DFT results

| crystal | symmetry | theory | result |
|---|---|---|---|
| Ba4 Hg1 Mg1 P4 | Cm | r²SCAN+rVV10 | unit cell volume 605.2 Å³; number of atoms in the cell 20 |
| S1 Te1 Zn2 | P-4m2 | GGA-PBEsol | cell volume (4 atoms) 93.37 Å³ |
| Bi12 Ca1 O38 Sr7 | R3 | r²SCANh | cell volume V (hexagonal axes, 174 atoms) 2721 Å³ |
| Ag3 Cu1 In2 | Amm2 | GGA-PBEsol | conventional cell volume (Z = 2) 208.9 Å³ |
| Ba1 O6 Sr1 Ta1 Zr1 | P4/nmm | HSE | conventional cell volume (Z = 2) 277.4 Å³ |
| Cd2 Ge1 P4 Sn1 | I-4 | SCAN0 | unit cell volume (16 atoms) 376.1 Å³; volume per atom 23.50 Å³ |
| Al1 In1 K2 Te4 | I-42m | PBE+D3(BJ) | cell volume (16 atoms) 517.9 Å³ |
| Fe3CoNi | R3m | GGA-PBEsol | volume of the unit cell (hexagonal axes, Z = 3) 159.5 Å³; volume per atom 10.63 Å³ |
| Se6 Ta1 Ti1 Zr1 | P3m1 | DFT-LDA | cell volume (Z = 1) 190.0 Å³ |
| SrTa2S5O | Cm | GGA-PBEsol | unit cell volume 388.1 Å³; number of atoms in the cell 18 |
| TiMoN2 | P-6m2 | GGA-PBEsol | cell volume (Z = 1) 38.59 Å³ |
| calcium imide (CaNH) | Pnma | r²SCAN | cell volume V (12 atoms) 147.4 Å³ |
| Ga1 O6 Ti3 | R3 | MACE-MPA-0 (machine-learned potential) | unit cell volume (hexagonal axes, 30 atoms) 317.6 Å³ |
| As1 Rh4 Sb1 | R-3m | GGA-PBEsol | cell volume V (hexagonal axes) 296.6 Å³; number of formula units Z 3 |
| Ti2Mo9Tc | P-3m1 | r²SCAN | conventional cell volume 186.0 Å³; number of formula units Z 1 |
| In1 N4 Sc3 | Cmmm | r²SCAN | unit cell volume 188.5 Å³; number of atoms in the cell 16 |
| H1 Lu1 Se1 | P-6m2 | PET-OMat-S (machine-learned potential) | cell volume 46.86 Å³; number of formula units Z 1; volume per atom 15.62 Å³ |
| Nb3 S4 | P63/m | r²SCAN+rVV10 | conventional cell volume (Z = 2) 269.6 Å³; volume per atom 19.26 Å³ |
| La5 Sn1 Te4 | I4/m | GGA-PBEsol | cell volume 660.0 Å³; number of atoms in the cell 20; volume per atom 33.00 Å³ |
| Ir1 Nb6 Pt1 | Pm-3 | PET-OMAD-S (machine-learned potential) | unit-cell volume 134.5 Å³; number of formula units Z 1 |
| Cd1 Mg1 S1 Se1 | Cm | PET-OMat-S (machine-learned potential) | conventional cell volume 422.3 Å³; number of formula units Z 4 |
| Ca1 S4 Sc2 | Pnma | r²SCANh | conventional cell volume 580.4 Å³; number of atoms in the cell 28 |
| As6 Co1 Fe5 Li6 | C222 | r²SCAN | unit-cell volume 558.0 Å³; number of formula units Z 2 |
| O1 P1 Sb1 Sc3 | P21/m | r²SCAN | volume of the conventional unit cell 248.0 Å³; number of formula units Z 2 |